First-principles data

Formula & Space group & Case & observed & Functional & ΔEf [eV per atom] \\
\hline
Fe1 Sb1 Ti1 & P63mc, #186 & - & - & GGA-PBEsol & -0.37 \\
Ge1 Sn1 Te2 Th2 & Pmm2, #25 & - & - & r2SCAN meta-GGA & -1.13 \\
Ge2 Si3 Sn1 & P3m1, #156 & - & - & PET-OMat-S (machine-learned potential) & 0.10 \\
Ge6 Si1 Sn7 & R3m, #160 & - & - & r2SCAN meta-GGA & 0.07 \\
perovskite Ti3AlC & - & - & - & r2SCAN meta-GGA & -0.67 \\
Pd6 Si1 Zn5 & Immm, #71 & - & - & r2SCAN meta-GGA & -0.57 \\
B1 Hf5 N3 & P3m1, #156 & - & - & r2SCAN meta-GGA & -1.40 \\
In1 Se4 Ti2 & Fd-3m, #227 & - & - & r2SCAN meta-GGA & -1.09 \\
Ag2 Hg2 P4 Sr3 & P-3m1, #164 & - & - & r2SCAN+rVV10 & -0.71 \\
Ag1 Cu10 Pt1 & I4/mmm, #139 & - & - & HSE06 hybrid DFT & -0.02 \\
Hf1 Mg1 N2 & Pnma, #62 & - & - & r2SCAN meta-GGA & -1.63 \\
ordered In1.5Al0.5F3 & Fm-3m, #225 & - & - & r2SCAN meta-GGA & -2.56 \\
Ga1 Nb3 O9 & C2/c, #15 & - & - & r2SCAN meta-GGA & -2.58 \\
Ba4 Ir2 Mg1 O12 Zn1 & P21/m, #11 & - & - & r2SCAN meta-GGA & -2.13 \\
Ag4 As3 Sb1 Se8 & R-3m, #166 & - & - & PET-OMat-S (machine-learned potential) & -0.09 \\
Ca3Ga3SbSi2O14 & P321 & - & - & r2SCAN meta-GGA & -2.69 \\
C14 ScFe2 & P63/mmc, #194 & - & - & B3LYP & -0.13 \\
As4 Hf1 Ni3 Pd1 Ti1 Zr1 & Pm, #6 & - & - & r2SCAN meta-GGA & -0.80 \\
C2 Ga2 Mn1 V3 & P-3m1, #164 & ordered, space group P-3m1, 17% unlike pairs & - & PET-OMat-S (machine-learned potential) & -0.45 \\
H1 Lu1 Ni3 & Pm-3m, #221 & - & - & r2SCAN meta-GGA & -0.28 \\
Ba2 La3 S6 & C2/m, #12 & - & - & r2SCAN+rVV10 & -2.43 \\
barite-type PbSO4 & - & - & formation enthalpy -919.94 kJ/mol, or -1.5891 eV/atom (anglesite, 298 K) & HSE06 hybrid DFT & -1.49 \\
Sr7Br2Cl12 & P-6 & - & - & r2SCAN+rVV10 & -2.84 \\
Co3 Ga2 Nd1 & P6/mmm, #191 & - & - & r2SCAN meta-GGA & -0.26 \\
Al11 Ca28 & Imm2, #44 & - & - & r2SCAN meta-GGA & -0.18 \\
Ba1 Pt1 Si1 Sn2 & I4mm, #107 & - & - & r2SCAN meta-GGA & -0.68 \\
Al4 Ga2 Sr1 & Cmmm, #65 & - & - & r2SCAN meta-GGA & -0.24 \\
B2 TiOs & - & - & - & PBE+D3 & -0.73 \\
Cd1 Se3 Te1 Zn3 & R3m, #160 & - & - & r2SCAN meta-GGA & -0.73 \\
MgZnY & P-62m & - & - & WC & -0.08 \\
Na3Eu3GaSb4 & P63mc & - & - & r2SCAN+rVV10 & -0.88 \\
Al19 Ga2 La1 Na2 Ni1 O35 & P-1, #2 & - & - & r2SCAN meta-GGA & -3.07 \\